Within strained cells' levels (r²SCAN, without spin-orbit coupling), InAlSb2 (I-42d) (temperature: 600, bands: hse06, carriers: holes, doping: 19) is found to have a deformation potential constant for holes of 1.7 eV.

Within strained cells' levels (r²SCAN, without spin-orbit coupling), Mg$_{2}$HgTe$_{3}$ (Imm2) (temperature: 600, bands: hse06, carriers: holes, doping: 19) is found to have a deformation potential constant for holes of 2.0 eV.

Within strained cells' levels (r²SCAN, without spin-orbit coupling), wurtzite MgTe (P6$_{3}$mc) is found to have a deformation potential constant for holes of 2.1 eV.

Within strained cells' levels (r²SCAN, without spin-orbit coupling), BiSbTe3 (R3m) (temperature: 600, bands: hse06, carriers: holes, doping: 19) is found to have a deformation potential constant for holes of 4.5 eV.

Within strained cells' levels (r²SCAN, without spin-orbit coupling), Ag$_{2}$GeTe$_{3}$ (Cmc2$_{1}$) (temperature: 600, bands: hse06, carriers: holes, doping: 19) is found to have a deformation potential constant for holes of 3.0 eV.

Within strained cells' levels (r²SCAN, without spin-orbit coupling), Mg3SeS2 (P-3m1) (temperature: 600, bands: hse06, carriers: holes, doping: 19) is found to have a deformation potential constant for holes of 3.9 eV.

Within strained cells' levels (r²SCAN, without spin-orbit coupling), ordered InAs$_{0.5}$P$_{0.5}$ (I-42d) is found to have a deformation potential constant for holes of 1.7 eV.